First-principles data

Formula, Symmetry, Functional, Computed largest E_g near the Fermi energy [eV], Computed energy separation between the highest filled and lowest empty states [eV]
Sn2ZrBa3O9, "P-3m1, trigonal", LDA, 2.791, 2.791